Calculations on CuSr₂F₆ in Cmce with HSE yield a free path beyond which half of the heat is carried at 300 K by the Boltzmann equation in HSE06 of 20.0 nm and a share of the heat-carrying phonons' scattering that is by four-phonon collisions at 300 K by the Boltzmann equation in HSE06 of 14.7 %.
With HSE, we obtain for ordered Zr₀.₅Ti₀.₅F₃ in Fm-3m a free path beyond which half of the heat is carried at 300 K by the Boltzmann equation in HSE06 of 8.1 nm and a share of the heat-carrying phonons' scattering that is by four-phonon collisions at 300 K by the Boltzmann equation in HSE06 of 34.0 %.